First-principles data

crystal  space group  method  result
Ge3Si  P-3m1  DFT (LDA)  unit-cell volume 172.6 Å³; number of atoms in the cell 8
GePtO4  I41md  DFT (r2SCAN)  unit-cell volume 244.2 Å³; number of formula units Z 4
Pd3Au  I4/mmm  hybrid DFT (HSE06)  unit-cell volume (Z = 2) 124.7 Å³
cubic LaH2  -  B3LYP  unit-cell volume (12 atoms) 186.5 Å³
CdBe3Te4  R3m  DFT (PBEsol)  unit-cell volume (hexagonal axes) 594.4 Å³; number of atoms in the cell 24
La5RuSn2  Pbam  r²SCAN+rVV10  unit-cell volume (16 atoms) 501.4 Å³
4H-ZnS  -  CHGNet 0.3.0+D3(BJ) (machine-learned potential)  unit-cell volume (8 atoms) 156.4 Å³
zinc-blende CdTe  F-43m  HSEsol  unit-cell volume (8 atoms) 273.0 Å³
monoclinic Y2O3  C2/m  SevenNet-0 (machine-learned potential)  unit-cell volume (30 atoms) 424.2 Å³
2H-SnS2  -  r²SCAN+D3(BJ)  unit-cell volume (3 atoms) 69.04 Å³
LaSb3Te6  P21/m  r²SCAN+rVV10  unit-cell volume (20 atoms) 691.4 Å³; volume per atom 34.57 Å³
BaCaPb  P4/nmm  HISS  unit-cell volume (Z = 2) 239.8 Å³